Calculated properties

MnLi$_2$O$_2$ (#137); r²SCAN; total spin moment: 0.00 μB per formula unit
FeSi$_2$ (iron disilicide) (#69); LDA; total magnetic moment per formula unit: 0.00 μB
scheelite-type lithium gadolinium fluoride; r²SCAN0 (remark: in its own antiferromagnetic order); net magnetic moment: 0.00 μB/formula unit
GaCuCr (#194); r²SCAN; magnetic moment: 0.00 μB/formula unit
NbMn2Te6 (C2/m); rVV10 (remark: another spin order may be lower); net moment: 4.06 μB per formula unit
InCo$_2$Y$_2$ (#65); r²SCAN; net magnetic moment: 0.00 μB/formula unit
Ni$_{10}$MgLa (#47); r²SCAN; magnetic moment: 4.64 μB per formula unit
Cu$_3$PdLi$_3$ (#107); r²SCAN; total magnetic moment: 0.00 μB/formula unit
NiFe2F7 (C2); r²SCAN+U; magnetic moment: 7.0 μB/formula unit
V2Be3B (Cmcm); r²SCAN; total magnetic moment: 0.22 μB/formula unit
SrMnRuP2 (I-4m2); PBEsol (remark: not the ground state); total spin moment: 1.02 μB per formula unit
PbSiO$_3$ (lead metasilicate) (#54); r²SCAN; magnetic moment: 0.00 μB per formula unit
BiTeI (bismuth telluroiodide) (#62); r²SCAN+D3; magnetic moment per formula unit: 0.00 μB
CrI$_3$ (chromium triiodide) (#221); optB86b-vdW+U (remark: another spin order may be lower); magnetic moment: 4.05 μB/formula unit
MnPb$_4$As$_3$O$_{13}$ (#160); PBE+U (remark: another spin order may be lower); magnetic moment per formula unit: 4.0 μB
LuSeS$_2$ (#63); vdW-DF3-opt2; magnetic moment per formula unit: 0.00 μB